Computed values

With PBE, we obtain for Al2PSb (Pmn21) a conventional cell volume of 200.7 Å³, a number of formula units Z of 2 and a volume per atom of 25.09 Å³.
Calculations on LaGa (P21/m) with MACE-MPA-0 (machine-learned potential) yield a cell volume V (4 atoms) of 111.6 Å³ and a volume per atom of 27.89 Å³.
Calculations on K2NaAlAs2 (Ibam, no. 72) with PBE yield a volume of the unit cell of 670.8 Å³ and a number of formula units Z of 4.
With vdW-DF3-opt2, we obtain for PdSeS (P212121, no. 19) a unit cell volume of 242.5 Å³ and a number of atoms in the cell of 12.
Calculations on orthorhombic CaVO3 (Pnma) with PET-OMAD-S (machine-learned potential) yield a cell volume V (Z = 4) of 208.7 Å³.
With PET-MAD-S 1.6 (machine-learned potential), we obtain for MgCd4Se2Te3 (R3m, no. 160) a volume of the conventional unit cell (hexagonal axes, 30 atoms) of 968.4 Å³.
Calculations on alpha-ThSi2-type CaSi2 with PET-OMAD-S (machine-learned potential) yield a conventional cell volume (Z = 4) of 239.4 Å³.
Calculations on Co5F12 (P2/m, no. 10) with r2SCAN+U yield a unit-cell volume (Z = 1) of 210.5 Å³.
Calculations on RbAl(SeO4)2 (C2/m, no. 12) with r²SCAN yield a unit cell volume of 389.0 Å³ and a number of formula units Z of 2.
Calculations on AlTaNb2W4 (C2/m, no. 12) with r²SCAN yield a cell volume (16 atoms) of 264.6 Å³.
With r²SCAN, we obtain for Rb8C2I3Br3 (R-3m, no. 166) a unit-cell volume (hexagonal axes) of 1886 Å³, a number of formula units Z of 3 and a volume per atom of 39.29 Å³.
With r2SCAN+rVV10, we obtain for NbNiTeSe (Pmna, no. 53) a unit-cell volume (16 atoms) of 336.5 Å³.
Calculations on HgWO4 (C2/c, no. 15) with r²SCAN yield a cell volume V of 328.1 Å³, a number of atoms in the cell of 24 and a volume per atom of 13.67 Å³.
Calculations on YRu2Si2 (I4/mmm, no. 139) with r2SCAN+rVV10 yield a unit cell volume of 164.2 Å³ and a number of atoms in the cell of 10.
Calculations on tetragonal CsAuCl3 perovskite with PBE yield a conventional cell volume of 662.5 Å³ and a number of formula units Z of 4.
Calculations on ScF3 (Pm-3m, no. 221) with LDA yield a unit cell volume of 62.75 Å³ and a number of atoms in the cell of 4.